Computed values

1. MgCd2SnS4 [P3m1]: PET-OMat-S (machine-learned potential) unit cell volume 217.8 Å³, number of formula units Z 1
2. tetragonal V5RhAl2 [P-4m2]: PBEsol cell volume V 106.2 Å³, number of formula units Z 1
3. monoclinic SrN3I [P21/m]: PBEsol+D3(BJ) unit cell volume 189.6 Å³, number of atoms in the cell 10, volume per atom 18.96 Å³
4. cubic perovskite sodium metatantalate: PET-OMat-S (machine-learned potential) unit cell volume 63.02 Å³, number of atoms in the cell 5
5. orthorhombic lanthanum scandium oxide [Pnma]: SCAN cell volume V 264.8 Å³, number of atoms in the cell 20
6. orthorhombic Ba3Ti2O7 [Fmm2]: rigid-ion Morse (force field) (remark: doubtful) cell volume V (48 atoms) 685.6 Å³, volume per atom 14.28 Å³
7. trigonal LiSnGaF6 [P312]: r2SCAN volume of the unit cell 118.2 Å³, number of formula units Z 1
8. rhombohedral CaSrSTe [R3m]: optB88-vdW unit cell volume (hexagonal axes) 358.7 Å³, number of formula units Z 3
9. cubic Cr3Sn [Pm-3n]: r2SCAN-L cell volume V 107.9 Å³, number of formula units Z 2, volume per atom 13.49 Å³
10. tetragonal Cs2HgSnSe4 [I-4]: LDA unit cell volume (16 atoms) 533.6 Å³
11. TaMoC2 [P4/mmm]: r2SCAN cell volume (4 atoms) 43.00 Å³
12. rhombohedral Nb2NiCo3 [R-3m]: r2SCAN unit cell volume (hexagonal axes, 18 atoms) 224.1 Å³